Ag3Sn:In (2 In_Sn per 6 Sn sites) was studied in r2SCAN, where its volume change relative to the constituent elements equals -5.54 %, its formation enthalpy ΔHf equals -0.0281 eV/atom and its E_hull (compound itself excluded from the hull) equals -0.0039 eV/atom. Within r2SCAN, Pt2Al3 is found to have a volume change relative to the constituent elements of 1.74 %, a formation enthalpy ΔHf of -525 kJ/mol, an E_hull (compound itself excluded from the hull) of -28.5 kJ/mol, a Young's modulus (Y) of 221 GPa, a B of 169 GPa and an isotropic shear modulus G of 86 GPa. Within r2SCAN, the Au3In2 crystal is found to have a volume change relative to the constituent elements of 0.810 %, a formation enthalpy ΔHf of -104.0 kJ/mol and an E_hull (compound itself excluded from the hull) of -3.55 kJ/mol. Within r2SCAN, Ni3Sn with Au on 4 of 18 Ni sites and In on 2 of 6 Sn sites (remark: it fails the test of stability) is found to have a volume change relative to the constituent elements of -12.67 %, a formation enthalpy ΔHf of -0.0882 eV/atom and an E_hull (compound itself excluded from the hull) of 0.0688 eV/atom. Within r2SCAN, Cu9Al4:Pb (8 Pb_Al per 16 Al sites) (remark: it fails the test of stability) is found to have a volume change relative to the constituent elements of -3.60 %, a formation enthalpy ΔHf of 0.0194 eV/atom and an E_hull (compound itself excluded from the hull) of 0.15 eV/atom. Within r2SCAN, Cu6Sn5 with 1/12 of the Cu sublattice occupied by Co and 4/10 of the Sn sublattice by Sb is found to have a volume change relative to the constituent elements of -8.87 %, a formation enthalpy ΔHf of -0.0117 eV/atom and an E_hull (compound itself excluded from the hull) of 0.044 eV/atom. the PtIn crystal was studied in r2SCAN, where its volume change relative to the constituent elements equals -9.27 %, its formation enthalpy ΔHf equals -110.2 kJ/mol, its E_hull (compound itself excluded from the hull) equals 4.0 kJ/mol, its Young's modulus (Y) equals 132 GPa, its B equals 146 GPa and its isotropic shear modulus G equals 49 GPa. Within r2SCAN, AuSn4 with 1/4 of the Au sublattice occupied by Ni and 5/16 of the Sn sublattice by Pb is found to have a volume change relative to the constituent elements of -0.25 %, a formation enthalpy ΔHf of -0.0688 eV/atom and an E_hull (compound itself excluded from the hull) of 0.0368 eV/atom. AuSn4:Fe (1 Fe_Au per 4 Au sites) was studied in r2SCAN, where its volume change relative to the constituent elements equals -1.55 %, its formation enthalpy ΔHf equals -0.0337 eV/atom and its E_hull (compound itself excluded from the hull) equals 0.044 eV/atom. Ag3Sn with 4/18 of the Ag sublattice occupied by Zn and 2/6 of the Sn sublattice by Bi was studied in r2SCAN (remark: it fails the test of stability), where its volume change relative to the constituent elements equals -4.29 %, its formation enthalpy ΔHf equals 0.0577 eV/atom and its E_hull (compound itself excluded from the hull) equals 0.076 eV/atom. Cu5Sn4:Ni (3 Ni_Cu per 15 Cu sites) was studied in r2SCAN, where its volume change relative to the constituent elements equals -7.75 %, its formation enthalpy ΔHf equals -0.0973 eV/atom and its E_hull (compound itself excluded from the hull) equals -0.0022 eV/atom. the Pd20Sb7 crystal was studied in r2SCAN, where its volume change relative to the constituent elements equals -13.79 %, its formation enthalpy ΔHf equals -1168.8 kJ/mol, its E_hull (compound itself excluded from the hull) equals -28.4 kJ/mol, its Young's modulus (Y) equals 85.300 GPa, its B equals 151.9 GPa and its isotropic shear modulus G equals 30.3 GPa. PdSn3:Zn (1 Zn_Pd per 8 Pd sites) was studied in r2SCAN, where its volume change relative to the constituent elements equals -4.84 %, its formation enthalpy ΔHf equals -0.250 eV/atom and its E_hull (compound itself excluded from the hull) equals 0.026 eV/atom. Within r2SCAN, Cu4Al:Sb (1 Sb_Al per 4 Al sites) is found to have a volume change relative to the constituent elements of -3.51 %, a formation enthalpy ΔHf of -0.0602 eV/atom and an E_hull (compound itself excluded from the hull) of 0.061 eV/atom. the AuSn2 crystal was studied in r2SCAN, where its volume change relative to the constituent elements equals 1.76 %, its formation enthalpy ΔHf equals -49.5 kJ/mol, its E_hull (compound itself excluded from the hull) equals -12.3 kJ/mol, its Young's modulus (Y) equals 70.4 GPa, its B equals 67 GPa and its isotropic shear modulus G equals 27 GPa. Within r2SCAN, AuSn with 2/10 of the Au sublattice occupied by Co and 4/10 of the Sn sublattice by In is found to have a volume change relative to the constituent elements of -1.37 %, a formation enthalpy ΔHf of -0.174 eV/atom and an E_hull (compound itself excluded from the hull) of 0.034 eV/atom. Within r2SCAN, PtAl:Ni (1 Ni_Pt per 12 Pt sites) is found to have a volume change relative to the constituent elements of -6.94 %, a formation enthalpy ΔHf of -1.07 eV/atom and an E_hull (compound itself excluded from the hull) of 0.0044 eV/atom.